First-principles data

[HSE06] BiSbOS2 in Ima2, on the lattice of YBiOS2: calculated min. direct gap = 1.771 eV
[r2SCAN] Sr₈Fe₃N₈ in C2/m: enthalpy of formation = -0.78 eV per atom
[HSE12s] SrSnS2 in P21/m, (010) surface, 8.3 Å film: calculated min. direct gap = 1.913 eV
[r2SCAN] spinel MgRh₂O₄: low-frequency dielectric constant = 9.7
[r2SCAN+SOC] Nb₄Ir₅ in I4/mmm (remark: doubtful: it includes the strain energy of another functional's geometry): enthalpy of formation = -0.55 eV per atom
[HSE12s] Al₄RhNi in I422: DOS within ~0.2 eV of EF = 0.345 states/eV per atom
[r2SCAN] YRuIn in P6̄2m: ε1 at 633 nm = -6.3, imaginary permittivity ε″ at 633 nm = 21
[r2SCAN+rVV10] NiSnBi in R3̄m: ⟨q_Bader⟩(Ni) = -0.47 e, ⟨q_Bader⟩(Sn) = 0.35 e, ⟨q_Bader⟩(Bi) = 0.12 e